Calculations on Pt2GaSb (space group P-6m2) with r2SCAN yield a mean energy of a set of vacancies of 1.04 eV. Calculations on Zr4Mn3Fe3Co2 (space group R-3m) with r2SCAN yield a mean energy of a set of vacancies of 2.66 eV. Calculations on Sc6FeSb2 (space group P-62m) with r2SCAN yield a mean energy of a set of vacancies of 1.62 eV. Calculations on Fe2Co5 (space group C2/m) with r2SCAN yield a mean energy of a set of vacancies of 1.77 eV. With r2SCAN, we obtain for UCoGe (space group Pnma) a mean energy of a set of vacancies of 2.06 eV. With r2SCAN, we obtain for Li4Pd3Ga (space group R-3m) a mean energy of a set of vacancies of 0.41 eV. With r2SCAN, we obtain for Ni5Rh3 (space group Cmmm) a mean energy of a set of vacancies of 1.45 eV. Calculations on Hf2MoSi2 (space group P4/mbm) with r2SCAN yield a mean energy of a set of vacancies of 2.83 eV.